Calculated properties

r2SCAN meta-GGA run on AlBLi₂S₄ [I-4, No. 82] finished: electron effective mass = 0.45 electron masses
MS0 run on BGa₃P₄ [P-4m2, No. 115] finished: electron effective mass = 0.39 electron masses